Simulation summary

trigonal Mo$_{2}$SSe$_{3}$ in P3m1 / r2SCAN+D3(BJ) / bulk modulus B 54 GPa
tetragonal Ba$_{2}$Pd$_{3}$AuGe$_{4}$ in P-4m2 / DFT (r2SCAN) / electric field gradient V$_{zz}$ at Ba 0.80 ×10²¹ V/m² / EFG asymmetry parameter η at the Ba site 0.63 / magnitude of C$_{Q}$(Ba) 4.59 MHz / maximum barium nuclear quadrupole resonance (NQR) frequency 2.44 MHz